DFT results

PET-OMAD-S (machine-learned potential) gives AlB2-type YB<sub>2</sub> a conventional cell volume of 35.49 Å³ and a number of formula units Z of 1.

mBEEF gives Ir<sub>2</sub>PtNi (No. 123) a conventional cell volume of 52.16 Å³ and a number of formula units Z of 1.

LDA predicts that TaVS5 (Pm) has a conventional cell volume of 136.2 Å³ and a number of formula units Z of 1.

r2SCAN+rVV10 gives La<sub>2</sub>SeS<sub>2</sub> (No. 164) a conventional cell volume of 139.0 Å³ and a number of atoms in the cell of 5.

PBEsol predicts that MgZnC (No. 131) has a conventional cell volume (Z = 2) of 72.85 Å³ and a volume per atom of 12.14 Å³.

LDA predicts that La<sub>3</sub>AlC (No. 221) has a conventional cell volume (5 atoms) of 132.0 Å³.

PBE predicts that Mo2Nb3C2N3 (Amm2) has a conventional cell volume (Z = 2) of 215.2 Å³ and a volume per atom of 10.76 Å³.

PBE predicts that Y<sub>2</sub>Ni<sub>3</sub>Si<sub>5</sub> (No. 72) has a conventional cell volume of 602.4 Å³ and a number of atoms in the cell of 40.

WC predicts that L21 CrCo<sub>2</sub>In has a conventional cell volume of 205.5 Å³ and a number of atoms in the cell of 16.

r2SCAN+rVV10 gives C<sub>2</sub>H<sub>9</sub>N<sub>4</sub>O<sub>4</sub>Sb (No. 9) a conventional cell volume of 747.1 Å³, a number of formula units Z of 4 and a volume per atom of 9.339 Å³.

TPSSh gives Au2CdSiTe4 (I-4) a conventional cell volume (16 atoms) of 496.3 Å³ and a volume per atom of 31.02 Å³.

optB88-vdW gives MgZr<sub>2</sub>Ti (No. 123) a conventional cell volume of 85.42 Å³ and a number of atoms in the cell of 4.

PET-MAD-S 1.6 (machine-learned potential) gives ThPt<sub>2</sub>Si<sub>2</sub> (No. 139) a conventional cell volume of 176.4 Å³, a number of atoms in the cell of 10 and a volume per atom of 17.64 Å³.

PET-OMAD-S (machine-learned potential) gives In<sub>2</sub>AlP<sub>2</sub>Bi (No. 156) a conventional cell volume of 161.6 Å³, a number of formula units Z of 1 and a volume per atom of 26.94 Å³.

PBEsol predicts that Al<sub>3</sub>InP<sub>4</sub> (No. 215) has a conventional cell volume of 172.2 Å³ and a number of atoms in the cell of 8.

r2SCAN predicts that MgSb<sub>2</sub>Se<sub>4</sub> (No. 62) has a conventional cell volume (Z = 4) of 752.1 Å³.

MS2 gives CuAgHgGeS<sub>4</sub> (No. 82) a conventional cell volume of 342.3 Å³, a number of atoms in the cell of 16 and a volume per atom of 21.39 Å³.

LAK gives orthorhombic Ta<sub>3</sub>N<sub>5</sub> a conventional cell volume (Z = 4) of 416.3 Å³.

SevenNet-0 (machine-learned potential) predicts that InAlZnO<sub>4</sub> (No. 160) has a conventional cell volume (hexagonal axes) of 244.8 Å³, a number of atoms in the cell of 21 and a volume per atom of 11.66 Å³.

r2SCAN+rVV10 predicts that C<sub>10</sub>H<sub>10</sub>O<sub>2</sub>S<sub>2</sub> (No. 15) has a conventional cell volume of 970.6 Å³ and a number of atoms in the cell of 96.

LDA gives CuInO<sub>2</sub> (No. 12) a conventional cell volume (8 atoms) of 105.4 Å³.

r2SCAN+U gives Ni<sub>2</sub>PaTeO<sub>8</sub> (No. 65) a conventional cell volume of 278.6 Å³, a number of formula units Z of 2 and a volume per atom of 11.61 Å³.

HSE06 gives CaGe<sub>3</sub>Te<sub>4</sub> (No. 6) a conventional cell volume (8 atoms) of 228.6 Å³.

PBEsol gives BePbSb<sub>2</sub> (No. 122) a conventional cell volume (16 atoms) of 459.5 Å³ and a volume per atom of 28.72 Å³.

r2SCAN gives Zr<sub>4</sub>Co<sub>3</sub>Ga<sub>16</sub> (No. 123) a conventional cell volume (23 atoms) of 365.5 Å³ and a volume per atom of 15.89 Å³.

PBEsol gives BaZn (No. 194) a conventional cell volume of 298.8 Å³ and a number of atoms in the cell of 8.

r2SCAN-L gives In3P2Sb (I4/mmm) a conventional cell volume of 283.2 Å³ and a number of atoms in the cell of 12.

r2SCAN predicts that Na<sub>3</sub>Mn<sub>3</sub>CrSe<sub>8</sub> (No. 166) has a conventional cell volume (hexagonal axes) of 997.7 Å³, a number of formula units Z of 3 and a volume per atom of 22.17 Å³.

r2SCAN gives Gd<sub>6</sub>GeTe<sub>3</sub>Se<sub>2</sub> (No. 12) (remark: not the ground state) a conventional cell volume of 667.0 Å³ and a number of formula units Z of 2.

PBEsol predicts that LiCdBiF<sub>6</sub> (No. 143) has a conventional cell volume (Z = 1) of 106.9 Å³.

r2SCAN gives Zn<sub>3</sub>Mo<sub>2</sub>N<sub>4</sub> (No. 160) a conventional cell volume (hexagonal axes, Z = 3) of 296.2 Å³.

HSE06 gives CsYb<sub>2</sub>I<sub>5</sub> (No. 63) a conventional cell volume (32 atoms) of 1493 Å³.